Computed values

- CrCu2Se4 (I-42m), -1% [001] uniaxial strain: PBEsol+DMFT linear specific heat coefficient γ 1.043 mJ/(mol K²)
- Au2PdLa (Cmcm): r2SCAN meta-GGA E_hull 0.0 meV/atom, atomisation energy per atom 4.53 eV/atom, total DOS at the Fermi energy 0.33 per eV per atom, band value of the electronic specific heat coefficient 3.12 mJ/(mol K²), density 12.44 g/cm³, ΔHf (incl. SOC) -0.819 eV/atom
- TiSc2N3 (Immm), fixed Sc2ZrN3 cell: PBEsol+DMFT linear specific heat coefficient γ 4.224 mJ/(mol K²)
- InPd6Mg (I4mm): r2SCAN meta-GGA E_hull 6 meV/atom, atomisation energy per atom 4.07 eV/atom, total DOS at the Fermi energy 0.76 per eV per atom, band value of the electronic specific heat coefficient 14.32 mJ/(mol K²), density 10.35 g/cm³
- rock-salt TbSe (Fm-3m): r2SCAN meta-GGA E_hull 0.0 meV/atom, total DOS at the Fermi energy 0.47 per eV per atom, band value of the electronic specific heat coefficient 2.22 mJ/(mol K²), density 8.25 g/cm³
- V2Cr4C3P3 (C2/c): r2SCAN meta-GGA E_hull 105 meV/atom, atomisation energy per atom 5.08 eV/atom, total DOS at the Fermi energy 0.50 per eV per atom, band value of the electronic specific heat coefficient 14.0 mJ/(mol K²), density 5.56 g/cm³
- Ba6RhPtAu2 (R3): r2SCAN meta-GGA E_hull 46 meV/atom, atomisation energy per atom 3.57 eV/atom, total DOS at the Fermi energy 0.69 per eV per atom, band value of the electronic specific heat coefficient 16.3 mJ/(mol K²), density 6.19 g/cm³, ΔHf (incl. SOC) -0.532 eV/atom
- Mn3Pd5 (Cmmm): r2SCAN meta-GGA molar electronic heat capacity Ce 1.6 J/(mol K)
- ZnCuNiZr (F-43m): r2SCAN meta-GGA E_hull 49 meV/atom, atomisation energy per atom 4.22 eV/atom, total DOS at the Fermi energy 0.76 per eV per atom, band value of the electronic specific heat coefficient 7.20 mJ/(mol K²), density 8.12 g/cm³
- USF (P4/nmm): r2SCAN meta-GGA E_hull 0.0 meV/atom, atomisation energy per atom 5.99 eV/atom, total DOS at the Fermi energy 0.23 per eV per atom, band value of the electronic specific heat coefficient 1.65 mJ/(mol K²), density 8.83 g/cm³
- Pd5Pb3: r2SCAN meta-GGA relative formation volume -9.77 %, enthalpy of formation from the elements -232.64 kJ/mol, energy above competing phases -4.56 kJ/mol, Young's modulus of elasticity 82.400 GPa, bulk elastic modulus 111.5 GPa, modulus of rigidity 29.9 GPa
- V2CoPt (P4/mmm): r2SCAN meta-GGA E_hull 63 meV/atom, atomisation energy per atom 5.29 eV/atom, total DOS at the Fermi energy 0.80 per eV per atom, band value of the electronic specific heat coefficient 7.52 mJ/(mol K²), density 11.47 g/cm³, ΔHf (incl. SOC) -0.358 eV/atom